{"compound": "NbTeSe", "space_group": "P3m1", "method": "DFT (r2SCAN)", "RMS Fermi velocity v_F,rms [10⁵ m/s]": 4.43, "r2SCAN mean in-plane plasma frequency ω_p,∥ [eV]": 4.38}
{"compound": "manganese ruthenium phosphide (MnRuP)", "space_group": "P6̄2m", "method": "DFT (r2SCAN)", "RMS Fermi velocity v_F,rms [10⁵ m/s]": 4.19}
{"compound": "zirconium telluride (ZrTe₃)", "space_group": "Cmcm", "method": "DFT (r2SCAN)", "RMS Fermi velocity v_F,rms [10⁵ m/s]": 8.33, "r2SCAN mean in-plane plasma frequency ω_p,∥ [eV]": 5.63}
{"compound": "Mo₂GaC MAX phase", "space_group": "P6₃/mmc", "method": "DFT (r2SCAN)", "RMS Fermi velocity v_F,rms [10⁵ m/s]": 5.06}
{"compound": "FeNiAs", "space_group": "P-62m", "method": "DFT (r2SCAN)", "RMS Fermi velocity v_F,rms [10⁵ m/s]": 2.52}
{"compound": "cesium titanium copper arsenide (CsTi₂Cu₂As₃)", "space_group": "P4̄m2", "method": "DFT (r2SCAN)", "RMS Fermi velocity v_F,rms [10⁵ m/s]": 2.58, "middle plasma frequency divided by the lowest": 4.3}
{"compound": "hafnium vanadium germanide (HfVGe)", "space_group": "I4/mmm", "method": "DFT (r2SCAN)", "RMS Fermi velocity v_F,rms [10⁵ m/s]": 4.52, "middle plasma frequency divided by the lowest": 2.6}
{"compound": "gupeiite (Fe₃Si)", "method": "DFT (r2SCAN)", "RMS Fermi velocity v_F,rms [10⁵ m/s]": 4.95, "majority-spin plasma frequency squared minus minority-spin plasma frequency squared [eV²]": 21.2}
{"compound": "Au2CuAl", "space_group": "Fm-3m", "method": "DFT (r2SCAN)", "RMS Fermi velocity v_F,rms [10⁵ m/s]": 13.83}
{"compound": "yttrium platinum germanide (YPtGe₂)", "space_group": "Immm", "method": "DFT (r2SCAN)", "RMS Fermi velocity v_F,rms [10⁵ m/s]": 5.60}
{"compound": "calcium nickel silicide (CaNi₂Si)", "space_group": "P6₃/mmc", "method": "DFT (r2SCAN)", "RMS Fermi velocity v_F,rms [10⁵ m/s]": 6.00}